Simulation summary

Formula & Symmetry & Functional & Result \\
\hline
thortveitite (Sc2Si2O7) & C2/m & r2SCAN0 & conventional cell volume 249.7 Å³; number of atoms in the cell 22 \\
Pb2Sn2SSe3 & P3m1 & PBEsol & conventional cell volume (8 atoms) 263.7 Å³; volume per atom 32.96 Å³ \\
MgScNi & P-62m & optPBE-vdW & conventional cell volume 160.0 Å³; number of atoms in the cell 9 \\
AgLaSeSO8 & P3m1 & HSE06 & conventional cell volume 192.1 Å³; number of atoms in the cell 12 \\